compound  space group  method  HSE06 conductivity effective mass of electrons [m₀]
yttrium sesquitelluride (Y2Te3)  #71  a thermal average over PBEsol's bands (fitted to HSE06's)  0.306
AlCdCuTe4Zn  #82  a thermal average over PBEsol's bands (fitted to HSE06's, with spin-orbit coupling)  0.138